Crystal  Space group  Case  Theory  Remark  Result
ScHfN  P3m1  -  optB88-vdW  -  density of states within about 0.4 eV of the Fermi level 0.723 states/eV per atom
N2Te3O  Cc  -  r2SCAN  -  density of states within about 0.4 eV of the Fermi level 0.201 states/eV per atom
Sc3Cu2Zn  P4/mmm  -  MS-PBEl  -  density of states within about 0.4 eV of the Fermi level 0.707 states/eV per atom
fergusonite-type EuTaO4  -  -  PBEsol  -  density of states within about 0.4 eV of the Fermi level 1.059 states/eV per atom; spin polarisation near the Fermi level 99.77 %; largest spin moment on one atom 5.984 μB
CuSn2Sb3  Cc  Ge_Sn center (site 2 of 2), sublattice concentration 1/12  GAM  -  density of states within about 0.4 eV of the Fermi level 0.145 states/eV per atom
Ti4WAl2C3  R3m  v_Ti^{0} center (site 3 of 4), cell size N_atoms = 40  PBEsol  -  density of states within about 0.4 eV of the Fermi level 0.469 states/eV per atom
Fe3Pt4Ni  I4/mmm  -  HSE06  doubtful: the cells may be in different spin or electronic states, so their differences needn't come from the stated change  density of states within about 0.4 eV of the Fermi level 0.358 states/eV per atom; spin polarisation near the Fermi level -42.44 %; largest spin moment on one atom 3.675 μB
TaCo2Al  Fm-3m  Zn substituting for Co, 1 in 16  PBEsol  -  density of states within about 0.4 eV of the Fermi level 0.527 states/eV per atom; spin polarisation near the Fermi level -8.96 %; net spin moment of the cell 14.54 μB; largest spin moment on one atom 1.047 μB
Y2Co2Zn  P4/mbm  Al substituting for Zn, 1 in 6  r2SCAN  -  density of states within about 0.4 eV of the Fermi level 0.818 states/eV per atom; spin polarisation near the Fermi level -34.09 %; net spin moment of the cell 12.06 μB; largest spin moment on one atom 1.509 μB
ordered Fe2Ga0.5Al2.5  P4/mmm  In_Ga center, sublattice concentration 1/4  GAM  -  density of states within about 0.4 eV of the Fermi level 1.034 states/eV per atom; spin polarisation near the Fermi level -53.51 %; largest spin moment on one atom 1.970 μB
GeIn4STe6  P-3m1  on the lattice of GeAs4STe6  r2SCAN+rVV10  -  density of states within about 0.4 eV of the Fermi level 0.292 states/eV per atom
Sc3Ru2Au  P4/mmm  -  optB88-vdW  -  density of states within about 0.4 eV of the Fermi level 0.446 states/eV per atom
AuNi2Sn3  P6_3/mmc  -  MS1  -  density of states within about 0.4 eV of the Fermi level 0.424 states/eV per atom
LaYSc2Au4In4  C2/m  -  vdW-DF2  -  density of states within about 0.4 eV of the Fermi level 0.730 states/eV per atom
Ag8Bi2Sb  C2/m  at the lattice parameters of Ag8Sn2Sb  r2SCAN  -  density of states within about 0.4 eV of the Fermi level 0.266 states/eV per atom
Hf2ZrTiN4  P4mm  S substituting for N (next to 1 Hf, 1 Ti and 4 Zr), 1 in 16  r2SCAN  -  density of states within about 0.4 eV of the Fermi level 0.364 states/eV per atom
CdHgSn2Se2  Pm  -  LDA  -  density of states within about 0.4 eV of the Fermi level 0.308 states/eV per atom
ordered TiCoNiGa0.5Al0.5  P-4m2  v_Co^{0} center, cell size N_atoms = 32  PBEsol  -  density of states within about 0.4 eV of the Fermi level 0.836 states/eV per atom; spin polarisation near the Fermi level -2.35 %; net spin moment of the cell 1.914 μB; largest spin moment on one atom 0.340 μB
NaCu4S4  P-3m1  I_S center (next to 4 Cu), x_I = 25%  PBEsol  -  density of states within about 0.4 eV of the Fermi level 0.361 states/eV per atom
Ca3LaPd2Zn4  C2  -  SG4  -  density of states within about 0.4 eV of the Fermi level 0.552 states/eV per atom; energy of mixing from Ca2PdZn2 and La2PdZn2 in the Immm structure 5.415 meV/atom
CrRu3  Pm-3m  -  TASK  -  density of states within about 0.4 eV of the Fermi level 1.062 states/eV per atom
SrLa3Al8  P3m1  -  r2SCAN  -  density of states within about 0.4 eV of the Fermi level 0.569 states/eV per atom
Cu5In2  Cccm  on the lattice of Ag5In2  LDA  doubtful: a control may not isolate what it is meant to, or may not be quite as described  density of states within about 0.4 eV of the Fermi level 0.358 states/eV per atom
TiCoNiGa  F-43m  -  r2SCAN  -  density of states within about 0.4 eV of the Fermi level 0.313 states/eV per atom; spin polarisation near the Fermi level 34.45 %; largest spin moment on one atom 1.433 μB
PtTeS4  P-1  -  rVV10  -  density of states within about 0.4 eV of the Fermi level 0.268 states/eV per atom; shear modulus (Hill average) 18.00 GPa; Young's modulus (Hill average) 46.03 GPa; Poisson's ratio (Hill average) 0.279
ordered Sr1.5Ca0.5Au3Ag  F222  at p = 0.5 GPa  LDA  -  density of states within about 0.4 eV of the Fermi level 0.342 states/eV per atom
Mn4FeRu3Ni4Ga4  P-43m  -  BEEF-vdW  -  density of states within about 0.4 eV of the Fermi level 0.653 states/eV per atom; spin polarisation near the Fermi level 54.88 %; largest spin moment on one atom 3.106 μB
TaVB4  Pmma  -  rVV10+SOC  -  density of states within about 0.4 eV of the Fermi level 0.413 states/eV per atom
SrNi2Al9  P6/mmm  -  r2SCAN  -  density of states within about 0.4 eV of the Fermi level 0.304 states/eV per atom
Y2Ir3CoGa4  P-4m2  v_Ga^{0} center (site 3 of 3), cell size N_atoms = 30  r2SCAN+SOC  -  density of states within about 0.4 eV of the Fermi level 0.551 states/eV per atom
La6IrP2Se3  P-1  Cl substituting for Se (site 2 of 2), 1 in 9  r2SCAN  -  density of states within about 0.4 eV of the Fermi level 0.556 states/eV per atom
IrO2  Pa-3  -  WC  -  density of states within about 0.4 eV of the Fermi level 0.622 states/eV per atom